DFT results

Task: estimate the DFT-r2SCAN result for Ba2LaPO6 (space group Fm-3m).
Answer: cell volume V 560.7 Å³, number of atoms in the cell 40 and volume per atom 14.02 Å³

Q: What does MACE-MPA-0 (machine-learned potential) give for ZnTe (space group F-43m)?
A: The cell volume V (Z = 4) is 238.9 Å³.

Task: estimate the r²SCAN+rVV10 result for Cs2Na2ZnAs2 (space group R-3m).
Answer: cell volume V (hexagonal axes) 751.8 Å³, number of formula units Z 3 and volume per atom 35.80 Å³

Q: What does DFT-PBE give for cesium barium iodide (CsBa2I5) (space group Cmcm, orthorhombic)?
A: The cell volume V is 2118 Å³ and the number of atoms in the cell is 32.